First-principles data

DFT (r2SCAN) run on monoclinic SrTe2O5 [P21/c] finished: mean atoms-in-molecules (AIM) charge on Sr = 1.68 e, mean atoms-in-molecules (AIM) charge on Te = 2.33 e, mean atoms-in-molecules (AIM) charge on O = -1.27 e
DFT (r2SCAN) run on tetragonal RbB2AsO6 [I-42d] finished: computed VBM–CBM gap = 4.7 eV
DFT (r2SCAN) run on HfO2 [C2/m] finished: lowest zone-center optical phonon frequency (negative if imaginary) = 77.19 1/cm, lattice thermal conductivity (κ_xx + κ_yy + κ_zz)/3 at 300 K = 10.52 W/(m·K), mean κ_lat of the monoisotopic crystal at T = 300 K = 10.55 W/(m·K) [expt.: HfO2 (phase not stated): thermal conductivity 1.73 W/(m K) (ceramic)]
r2SCAN+rVV10 run on monoclinic Ba5InTe6 [C2/m] finished: EFG tensor eigenvalue V_zz for In = -0.087 ×10²¹ V/m², indium electric field gradient (EFG) asymmetry parameter = 0.47, In quadrupolar coupling magnitude = 1.62 MHz, highest-frequency In NQR line = 0.266 MHz
r2SCAN+rVV10 run on hexagonal Hg3InAsSCl4 [P63mc] finished: E_hull = 6 meV atom⁻¹, atomisation energy per atom = 2.43 eV atom⁻¹, theoretical density = 5.81 g/cm3, spin-orbit-corrected formation energy per atom = -0.804 eV atom⁻¹
DFT (r2SCAN) run on monoclinic Cs2KRh(CN)6 [P21/c], (010) surface plane, N termination above CN and C finished: surface energy per unit area = 0.2 J/m^2
DFT (PBEsol) run on cubic Ba3WO6 (tribarium tungstate) [Fm-3m], P = 15 GPa (remark: doubtful) finished: hole effective mass (harmonic mean over directions) = 0.635 mₑ
DFT (r2SCAN) run on monoclinic K2TiSi6O15 [Cc] finished: EFG tensor eigenvalue V_zz for Ti = -0.84 ×10²¹ V/m², titanium electric field gradient (EFG) asymmetry parameter = 0.51, Ti quadrupolar coupling magnitude = 5.04 MHz, highest-frequency Ti NQR line = 1.05 MHz